Task: estimate the r2SCAN+rVV10 shifted to the HSE06 gap result for C36H38 in P-1, no. 2.
Answer: calculated absorption onset energy minus bandgap 0.01 eV, absorption threshold for vertical transitions at α = 10 μm⁻¹ 3.36 eV and α_direct at λ = 589 nm 0.00 per μm

Task: estimate the r2SCAN+rVV10 shifted to the HSE06 gap result for K2PdI2Br2 in Pmm2, no. 25.
Answer: calculated absorption onset energy minus bandgap 0.99 eV, absorption threshold for vertical transitions at α = 10 μm⁻¹ 3.01 eV, α_direct at λ = 589 nm 0.0055 per μm and ideal PCE at 0.5 μm absorber thickness (direct transitions only) 5.9 %

Task: estimate the r2SCAN+U shifted to the HSE06 gap result for CoFe(PO4)2 in P1, no. 1.
Answer: calculated absorption onset energy minus bandgap 0.08 eV, absorption threshold for vertical transitions at α = 10 μm⁻¹ 1.88 eV, α_direct at λ = 589 nm 15 per μm and ideal PCE at 0.5 μm absorber thickness (direct transitions only) 25.5 %

Task: estimate the r2SCAN+rVV10 shifted to the HSE06 gap result for KPuI6 in R-3.
Answer: calculated absorption onset energy minus bandgap 0.08 eV, absorption threshold for vertical transitions at α = 10 μm⁻¹ 0.79 eV, α_direct at λ = 589 nm 12 per μm and ideal PCE at 0.5 μm absorber thickness (direct transitions only) 15.8 %

Q: What does r2SCAN+rVV10 shifted to the HSE06 gap give for thallium lead gallium sulfide (TlPbGaS3) in Cmcm, no. 63?
A: The calculated absorption onset energy minus bandgap is 0.40 eV, the absorption threshold for vertical transitions at α = 10 μm⁻¹ is 2.45 eV, the α_direct at λ = 589 nm is 2.0 per μm and the ideal PCE at 0.5 μm absorber thickness (direct transitions only) is 18.1 %.

Q: What does r2SCAN+U+rVV10 shifted to the HSE06 gap give for rubidium copper manganese bromide (RbCuMnBr6) in C2, no. 5?
A: The calculated absorption onset energy minus bandgap is 0.09 eV, the absorption threshold for vertical transitions at α = 10 μm⁻¹ is 1.41 eV, the α_direct at λ = 589 nm is 11 per μm and the ideal PCE at 0.5 μm absorber thickness (direct transitions only) is 30.1 %.

Task: estimate the r2SCAN+rVV10 shifted to the HSE06 gap result for lithium barium uranium selenide (Li2Ba2USe5) in C2/m, no. 12.
Answer: calculated absorption onset energy minus bandgap 0.30 eV, absorption threshold for vertical transitions at α = 10 μm⁻¹ 2.99 eV, α_direct at λ = 589 nm 0.00 per μm and ideal PCE at 0.5 μm absorber thickness (direct transitions only) 11.2 %

Task: estimate the r2SCAN+rVV10 shifted to the HSE06 gap result for CsLiPaS3 in Cmcm.
Answer: calculated absorption onset energy minus bandgap 0.02 eV, absorption threshold for vertical transitions at α = 10 μm⁻¹ 4.90 eV, α_direct at λ = 589 nm 0.00 per μm and ideal PCE at 0.5 μm absorber thickness (direct transitions only) 12.6 %

Task: estimate the r2SCAN shifted to the HSE06 gap result for yttrium copper magnesium oxide (YCuMg14O16) in P4/mmm, no. 123.
Answer: calculated absorption onset energy minus bandgap 1.87 eV, absorption threshold for vertical transitions at α = 10 μm⁻¹ 6.77 eV, α_direct at λ = 589 nm 0.00 per μm and ideal PCE at 0.5 μm absorber thickness (direct transitions only) 0.3 %

Task: estimate the r2SCAN+rVV10 shifted to the HSE06 gap result for rubidium samarium yttrium selenide (Rb2SmYSe4) in P2/m, no. 10 (remark: 4f levels left out).
Answer: calculated absorption onset energy minus bandgap 0.65 eV, absorption threshold for vertical transitions at α = 10 μm⁻¹ 3.47 eV, α_direct at λ = 589 nm 0.00 per μm and ideal PCE at 0.5 μm absorber thickness (direct transitions only) 2.1 %

Task: estimate the r2SCAN+rVV10 shifted to the HSE06 gap result for cesium thallium indium chloride (CsTlInCl3) in C2/m, no. 12.
Answer: calculated absorption onset energy minus bandgap 0.26 eV, absorption threshold for vertical transitions at α = 10 μm⁻¹ 2.95 eV, α_direct at λ = 589 nm 0.00 per μm and ideal PCE at 0.5 μm absorber thickness (direct transitions only) 12.1 %

Task: estimate the r2SCAN shifted to the HSE06 gap result for lithium calcium uranium selenide (Li2CaUSe4) in P2/m, no. 10.
Answer: calculated absorption onset energy minus bandgap 0.43 eV, absorption threshold for vertical transitions at α = 10 μm⁻¹ 3.25 eV, α_direct at λ = 589 nm 0.00 per μm and ideal PCE at 0.5 μm absorber thickness (direct transitions only) 7.5 %

Q: What does r2SCAN+U shifted to the HSE06 gap give for Ti3V2W(PO4)6 in R3, no. 146?
A: The calculated absorption onset energy minus bandgap is 0.00 eV, the absorption threshold for vertical transitions at α = 10 μm⁻¹ is 1.43 eV and the ideal PCE at 0.5 μm absorber thickness (direct transitions only) is 23.3 %.

Q: What does r2SCAN shifted to the HSE06 gap give for Fe7Se8 in P3121?
A: The calculated absorption onset energy minus bandgap is 0.13 eV, the absorption threshold for vertical transitions at α = 10 μm⁻¹ is 1.42 eV, the α_direct at λ = 589 nm is 58 per μm and the ideal PCE at 0.5 μm absorber thickness (direct transitions only) is 28.4 %.

Q: What does r2SCAN shifted to the HSE06 gap give for BaAlSiH in P3m1, no. 156?
A: The calculated absorption onset energy minus bandgap is 0.44 eV, the absorption threshold for vertical transitions at α = 10 μm⁻¹ is 1.74 eV, the α_direct at λ = 589 nm is 17 per μm and the ideal PCE at 0.5 μm absorber thickness (direct transitions only) is 19.9 %.

Q: What does r2SCAN+rVV10 shifted to the HSE06 gap give for BaYAgTe3 in P21/m?
A: The calculated absorption onset energy minus bandgap is 0.62 eV, the absorption threshold for vertical transitions at α = 10 μm⁻¹ is 2.82 eV, the α_direct at λ = 589 nm is 1.3 per μm and the ideal PCE at 0.5 μm absorber thickness (direct transitions only) is 16.6 %.

Task: estimate the r2SCAN+rVV10 shifted to the HSE06 gap result for SrMgAsI in R-3m, no. 166.
Answer: calculated absorption onset energy minus bandgap 0.71 eV, absorption threshold for vertical transitions at α = 10 μm⁻¹ 3.59 eV, α_direct at λ = 589 nm 0.00 per μm and ideal PCE at 0.5 μm absorber thickness (direct transitions only) 2.5 %

Task: estimate the r2SCAN+rVV10 shifted to the HSE06 gap result for zinc iridium bromide (Zn2IrBr8) in C2/m, no. 12.
Answer: calculated absorption onset energy minus bandgap 0.04 eV, absorption threshold for vertical transitions at α = 10 μm⁻¹ 1.31 eV and ideal PCE at 0.5 μm absorber thickness (direct transitions only) 30.9 %

Q: What does r2SCAN+rVV10 shifted to the HSE06 gap give for W2MoTe4Se2 in P-6m2, no. 187?
A: The calculated absorption onset energy minus bandgap is 0.91 eV, the absorption threshold for vertical transitions at α = 10 μm⁻¹ is 1.68 eV, the α_direct at λ = 589 nm is 21 per μm and the ideal PCE at 0.5 μm absorber thickness (direct transitions only) is 6.3 %.

Q: What does r2SCAN+rVV10 shifted to the HSE06 gap give for SnTeS4 in P2/m, no. 10?
A: The calculated absorption onset energy minus bandgap is 0.39 eV, the absorption threshold for vertical transitions at α = 10 μm⁻¹ is 1.97 eV, the α_direct at λ = 589 nm is 20 per μm and the ideal PCE at 0.5 μm absorber thickness (direct transitions only) is 20.8 %.

Q: What does r2SCAN shifted to the HSE06 gap give for Cu2RhTeO6 in P-1?
A: The calculated absorption onset energy minus bandgap is 0.00 eV, the absorption threshold for vertical transitions at α = 10 μm⁻¹ is 1.59 eV, the α_direct at λ = 589 nm is 11 per μm and the ideal PCE at 0.5 μm absorber thickness (direct transitions only) is 32.0 %.

Task: estimate the r2SCAN shifted to the HSE06 gap result for Tl2MgSiS4 in I-42m, no. 121.
Answer: calculated absorption onset energy minus bandgap 0.80 eV, absorption threshold for vertical transitions at α = 10 μm⁻¹ 2.63 eV, α_direct at λ = 589 nm 0.46 per μm and ideal PCE at 0.5 μm absorber thickness (direct transitions only) 11.9 %

Q: What does r2SCAN shifted to the HSE06 gap give for potassium thallium rhenium fluoride (KTl2ReF8) in P2/m, no. 10?
A: The calculated absorption onset energy minus bandgap is 0.45 eV, the absorption threshold for vertical transitions at α = 10 μm⁻¹ is 5.78 eV, the α_direct at λ = 589 nm is 2.0 per μm and the ideal PCE at 0.5 μm absorber thickness (direct transitions only) is 15.7 %.

Q: What does r2SCAN shifted to the HSE06 gap give for Cu2HgGeSe2S2 in Fmm2, no. 42?
A: The calculated absorption onset energy minus bandgap is 0.03 eV, the absorption threshold for vertical transitions at α = 10 μm⁻¹ is 1.78 eV, the α_direct at λ = 589 nm is 16 per μm and the ideal PCE at 0.5 μm absorber thickness (direct transitions only) is 26.5 %.

Q: What does r2SCAN+rVV10 shifted to the HSE06 gap give for PdS6Br2 in P-1?
A: The calculated absorption onset energy minus bandgap is 0.31 eV, the absorption threshold for vertical transitions at α = 10 μm⁻¹ is 3.10 eV, the α_direct at λ = 589 nm is 0.021 per μm and the ideal PCE at 0.5 μm absorber thickness (direct transitions only) is 13.7 %.

Task: estimate the r2SCAN+rVV10 shifted to the HSE06 gap result for lead hafnium sulfide (Pb2HfS4) in Pbam, no. 55.
Answer: calculated absorption onset energy minus bandgap 0.19 eV, absorption threshold for vertical transitions at α = 10 μm⁻¹ 2.83 eV, α_direct at λ = 589 nm 2.4 per μm and ideal PCE at 0.5 μm absorber thickness (direct transitions only) 20.8 %

Task: estimate the r2SCAN+U shifted to the HSE06 gap result for BiNiPtO6 in P42nm.
Answer: calculated absorption onset energy minus bandgap 0.08 eV, absorption threshold for vertical transitions at α = 10 μm⁻¹ 1.03 eV, α_direct at λ = 589 nm 29 per μm and ideal PCE at 0.5 μm absorber thickness (direct transitions only) 28.0 %

Task: estimate the r2SCAN shifted to the HSE06 gap result for sodium nitride (NaN3) in C2/m, no. 12.
Answer: calculated absorption onset energy minus bandgap 0.67 eV, absorption threshold for vertical transitions at α = 10 μm⁻¹ 6.14 eV, α_direct at λ = 589 nm 0.00 per μm and ideal PCE at 0.5 μm absorber thickness (direct transitions only) 0.0 %

Task: estimate the r2SCAN+rVV10 shifted to the HSE06 gap result for CdAsSe2Cl in C2/m, no. 12.
Answer: calculated absorption onset energy minus bandgap 0.48 eV, absorption threshold for vertical transitions at α = 10 μm⁻¹ 2.43 eV, α_direct at λ = 589 nm 1.4 per μm and ideal PCE at 0.5 μm absorber thickness (direct transitions only) 18.5 %

Task: estimate the r2SCAN+U shifted to the HSE06 gap result for lanthanum copper iron oxide (La2CuFeO6) in P21/c, no. 14.
Answer: calculated absorption onset energy minus bandgap 0.51 eV, absorption threshold for vertical transitions at α = 10 μm⁻¹ 1.96 eV, α_direct at λ = 589 nm 60 per μm and ideal PCE at 0.5 μm absorber thickness (direct transitions only) 17.1 %

Q: What does r2SCAN+rVV10 shifted to the HSE06 gap give for NaCeCuTe3 in Cmcm?
A: The calculated absorption onset energy minus bandgap is 0.28 eV, the absorption threshold for vertical transitions at α = 10 μm⁻¹ is 1.67 eV, the α_direct at λ = 589 nm is 38 per μm and the ideal PCE at 0.5 μm absorber thickness (direct transitions only) is 25.2 %.

Q: What does r2SCAN+rVV10 shifted to the HSE06 gap give for platinum vanadium sulfide (Pt2VS6) in P-1, no. 2?
A: The calculated absorption onset energy minus bandgap is 0.07 eV, the α_direct at λ = 589 nm is 12 per μm and the ideal PCE at 0.5 μm absorber thickness (direct transitions only) is 28.4 %.